DFT results

Y6C2NO3 (space group C2/m), 4 GPa by r2SCAN meta-GGA => lowest Γ-point phonon frequency excluding acoustic modes (imaginary reported as negative) 146.4 cm-1